First-principles data

| Compound | Space group | Case | Functional | Remark | Result |
|---|---|---|---|---|---|
| ZnFe3Ga28N32 | P3m1 | - | DFT (PBEsol) | - | K0 185 GPa |
| Sr6ZrO8 | Fm-3m, cubic | - | rigid-ion Morse (force field) | - | softest optical mode frequency at q = 0 (negative if unstable) 76.67 1/cm |
| CsSi(P2O7)F(10-1) slab | P2_1, monoclinic | terminated by F over Si, O and CsO2, from the bulk band edges | hybrid DFT (HSE06) | - | VBM depth below vacuum 8.40 eV |
| Sr2SnBi2 | P4/mbm, tetragonal | - | r2SCAN+rVV10 | - | main component Vzz of the EFG tensor at Bi -68.7 ×10²¹ V/m²; quadrupole asymmetry parameter for bismuth 0.43; magnitude of e²qQ/h at the Bi site 701 MHz; highest Bi NQR frequency 115 MHz |
| Zr2Ga | I4/mcm | neutral Zr vacancy, Zr-rich | DFT (r2SCAN) | ends as Ga on Zr's site beside a vacancy of Ga | E_f 3.03 eV |
| HfTi3In3 | P6_3/m, hexagonal | - | DFT (r2SCAN) | - | net magnetization 0.00 μ_B/atom |
| CuNiO2 | P6_3/mmc, hexagonal | - | r2SCAN+U | - | site-projected magnetic moment of Cu -0.24 μ_B; site-projected magnetic moment of Ni 1.36 μ_B; site-projected magnetic moment of O -0.08 μ_B |
| BaCaZr8(PO4)12 | P-1 | - | DFT (r2SCAN) | - | effective electron mass along a direction 22° from [010] 6.9 m0; me* at 11° from [011] 25 m0 |
| AgHg2BTe4 | I-4 | - | DFT (PBEsol) | without LO-TO splitting | highest optical phonon frequency at Γ 497 1/cm |
| Tl2SiS3 | P-1 | S on Si's site, in the growth that favours it most | r2SCAN+rVV10 with HSE06 band edges | - | ΔEf(q = 0) with the Fermi energy at the VBM 0.85 eV; ΔEf(q = -1) with the Fermi energy at the VBM 1.86 eV; ΔEf(q = -2) with the Fermi energy at the VBM 3.40 eV; ΔEf(q = -3) with the Fermi energy at the VBM 5.49 eV; ΔEf(q = -4) with the Fermi energy at the VBM 7.17 eV |
| KNaLaNbO5 | P4/nmm, tetragonal | barium on the potassium site (Ba_K) | r2SCAN with HSE06 band edges | further charges may be stable | (0/+) thermodynamic transition level above the valence band edge 4.10 eV |
| C6H12K2MnN8O16 | P-1, triclinic | - | r2SCAN+U+rVV10 | - | n(K 3p) per atom summed over filled states 6.0; mean energy of the filled potassium 3p states measured from the valence band edge -12.03 eV; n(Mn 3d) per atom summed over filled states 5.2; mean energy of the filled manganese 3d states measured from the valence band edge -2.32 eV; n(C 2p) per atom summed over filled states 2.1; mean energy of the filled carbon 2p states measured from the valence band edge -5.53 eV |
| Pt6CuSn | Fm-3m, cubic | - | DFT (r2SCAN) | - | optical dielectric constant (real part, 633 nm) -5.6; imaginary dielectric function ε2(633 nm) 33 |
| RbCd4AsP2 | R-3m, rhombohedral | - | r2SCAN+rVV10 | - | shear modulus 24.6 GPa; modulus of elasticity in tension 62.6 GPa; lateral contraction ratio ν 0.27; density 5.47 g/cm3; K 44.0 GPa; universal anisotropy index A^U 0.34 |
| TiAuZn | P-6m2 | - | DFT (r2SCAN) | - | main component Vzz of the EFG tensor at Ti -5.10 ×10²¹ V/m²; quadrupole asymmetry parameter for titanium 0.03; magnitude of e²qQ/h at the Ti site 30.4 MHz; highest Ti NQR frequency 6.52 MHz; main component Vzz of the EFG tensor at Zn 8.67 ×10²¹ V/m²; quadrupole asymmetry parameter for zinc 0.02 |
| VPd7 | I4/mmm, tetragonal | - | DFT (r2SCAN) | - | mean Bader charge on vanadium atoms 1.32 e; mean Bader charge on palladium atoms -0.19 e |